Computed values

Cu2(PO4)F in C2/c | r2SCAN meta-GGA | unit cell volume 689.3 Å³ | number of formula units Z 8 | volume per atom 10.77 Å³
ZnTiCTe in R3m | r2SCAN meta-GGA | unit cell volume (hexagonal axes) 236.2 Å³ | number of atoms in the cell 12
Cd4S2SeTe in Cmmm | GGA-PBE | unit cell volume 383.2 Å³ | number of atoms in the cell 16
CuHgInTe3 in Cm | HSE06 hybrid DFT | unit cell volume 385.1 Å³ | number of atoms in the cell 12
Pd5Ge2 in C2/c | r2SCAN meta-GGA | unit cell volume (Z = 4) 430.1 Å³ | volume per atom 15.36 Å³
Zn2Sc2S5 in P-3m1 | PBE+D3(BJ) | unit cell volume 166.3 Å³ | number of formula units Z 1 | volume per atom 18.48 Å³
Ba3GeO5 in P-43m | PBEsol+D3 | unit cell volume (9 atoms) 168.5 Å³
ZrWMo2Se2Te6 in Pm | DFT-LDA | unit cell volume 290.1 Å³ | number of formula units Z 1
Mo3Rh4Ir in Cmm2 | r²SCAN+rVV10 | unit cell volume 229.4 Å³ | number of formula units Z 2
Mg2V3S5 in C2/c | r2SCAN meta-GGA | unit cell volume (Z = 4) 662.0 Å³
Mg2Cd3Se2Te3 in I-4m2 | r²SCAN+D4 | unit cell volume 632.3 Å³ | number of formula units Z 2
ZrTi2O6 in Pnma | r²SCAN+U | unit cell volume 382.0 Å³ | number of formula units Z 4
KH2PO3Se in Cm | WC | unit cell volume 239.8 Å³ | number of atoms in the cell 16 | volume per atom 14.99 Å³
In2SeS in P4/mmm | GGA-PBEsol | unit cell volume 93.03 Å³ | number of atoms in the cell 4
Pd6Pt2Zn3Cd in I4mm | r²SCAN+SOC | unit cell volume 354.6 Å³ | number of atoms in the cell 24 | volume per atom 14.78 Å³
ScGaO3 in R3c | CHGNet 0.3.0 (machine-learned potential) | unit cell volume (hexagonal axes) 328.9 Å³ | number of atoms in the cell 30 | volume per atom 10.96 Å³